Crystal & Method & Result \\
\hline
film of molybdenum(110) on cubic hafnium oxide (111) & r²SCAN+rVV10 & shortest distance across 2.19 Å; interface dipole 0.83 eV \\
film of pentamolybdenum trisilicide (100) on silica(001) [I-42d] & r²SCAN+rVV10 & shortest distance across 1.91 Å \\
P63/mmc Cr2AlC(0001) on R3m GeTe(11-20), fit 2 & r²SCAN+rVV10 & shortest distance across 2.32 Å; interface dipole 0.491 eV \\
film of YAG(110) on cubic cadmium sulfide (110) & r²SCAN+rVV10 & shortest distance across 2.09 Å \\
Fm-3m Co(100) on I-4 ZnAl2Se4(100) & r²SCAN+rVV10 & shortest distance across 2.31 Å; interface dipole -1.50 eV \\
film of magnesium aluminate (100) on zinc chromite (100) & r²SCAN+rVV10 & shortest distance across 1.90 Å \\